{"compound": "K₅EuMo₄O₁₆", "space_group": "P2/m", "method": "DFT (r2SCAN)", "formation energy from the elements [eV/atom]": -2.38}
{"compound": "Co₂(TeO₃)Br₂", "space_group": "Pccn", "method": "r²SCAN+U+rVV10", "formation energy from the elements [eV/atom]": -1.03}
{"compound": "Pd₈In₂SnPbSb₄", "space_group": "Cmmm", "method": "DFT (r2SCAN)", "formation energy from the elements [eV/atom]": -0.25}
{"compound": "rhombohedral Sb2Te3", "space_group": "R-3m", "method": "rev-vdW-DF2", "formation energy from the elements [eV/atom]": -0.12, "experiment": "formation enthalpy -56.5 kJ/mol (rhombohedral, 298 K)"}
{"compound": "Sr2PbO4-type Cd₂SnO₄", "method": "DFT (PBEsol)", "formation energy from the elements [eV/atom]": -1.39}
{"compound": "Ca3SnI2", "space_group": "Immm", "method": "r²SCAN+rVV10", "formation energy from the elements [eV/atom]": -1.25}
{"compound": "Heusler AuAgZn₂", "method": "DFT (r2SCAN)", "formation energy from the elements [eV/atom]": -0.15}
{"compound": "BaRh₂SnP", "space_group": "I4mm", "method": "DFT (r2SCAN)", "formation energy from the elements [eV/atom]": -0.92}
{"compound": "chalcopyrite MgGeP₂", "method": "PBEsol+D3(BJ)", "formation energy from the elements [eV/atom]": -0.25}
{"compound": "YSbS", "space_group": "P4/nmm", "method": "DFT (r2SCAN)", "formation energy from the elements [eV/atom]": -1.60}
{"compound": "PbAuCl6", "space_group": "C2/m", "method": "r²SCAN+rVV10", "formation energy from the elements [eV/atom]": -0.75}
{"compound": "PdSb₃", "space_group": "Im3̄", "method": "r²SCAN+rVV10", "formation energy from the elements [eV/atom]": -0.23}
{"compound": "LaY₅Al₄", "space_group": "P4/mmm", "method": "MACE-MPA-0 (machine-learned potential)", "formation energy from the elements [eV/atom]": -0.34}
{"compound": "K₃CeCl₆", "space_group": "R3̄", "method": "r²SCAN+U", "formation energy from the elements [eV/atom]": -2.42}
{"compound": "MoFe₃", "space_group": "Fm3̄m", "method": "DFT (r2SCAN)", "formation energy from the elements [eV/atom]": 0.12}
{"compound": "K₂In₃", "space_group": "I4/mmm", "method": "DFT (PBEsol)", "formation energy from the elements [eV/atom]": -0.14}
{"compound": "LaNiCuSn2", "space_group": "P4/nmm", "method": "DFT (r2SCAN)", "formation energy from the elements [eV/atom]": -0.52}
{"compound": "Ba₃SrRu₂O₉", "space_group": "P6₃/mmc", "method": "DFT (r2SCAN)", "formation energy from the elements [eV/atom]": -2.33}
{"compound": "MgCuGaSe₃", "space_group": "Cm", "method": "TM", "remark": "doubtful: it includes the strain energy of another functional's geometry", "formation energy from the elements [eV/atom]": -0.65}
{"compound": "HgAg₄", "space_group": "Immm", "method": "optPBE-vdW", "formation energy from the elements [eV/atom]": 0.05}
{"compound": "TlNi2IrO6", "space_group": "R3", "method": "r²SCAN+U", "formation energy from the elements [eV/atom]": -0.98}
{"compound": "La₄Ni₃In₁₆", "space_group": "P4/mmm", "method": "DFT (r2SCAN)", "formation energy from the elements [eV/atom]": -0.47}
{"compound": "TiTa₄Fe₆Sb₅", "space_group": "I4̄", "method": "DFT (r2SCAN)", "formation energy from the elements [eV/atom]": -0.13}
{"compound": "Li₃UN₃", "space_group": "P3̄1m", "method": "hybrid DFT (HSE06)", "formation energy from the elements [eV/atom]": -0.96}